Calculated properties

Within WC, Pt8AgAu (space group P2/m, No. 10) is found to have a DOS within ~0.4 eV of EF of 1.239 states/eV per atom and a ΔH_mix relative to Pt4Ag (R-3m) and Pt4Au (R-3m) of -5.202 meV per atom.
Ba5Y8Zn4O21 (space group I4/m) (at 600 K) was studied in DFT-r2SCAN, where its lattice component of thermal conductivity (κl) equals 2.0 W/m·K, its phonon thermal conductivity of the isotopically pure crystal equals 2.0 W/m·K, its phonon thermal conductivity for a grain size of 100 nm equals 1.8 W/m·K, its phonon thermal diffusivity equals 0.73 mm²/s, its isochoric heat capacity Cv equals 2.78 MJ/(m³ K) and its anharmonic phonon line width in % of frequency (heat-capacity-weighted average) equals 6.4.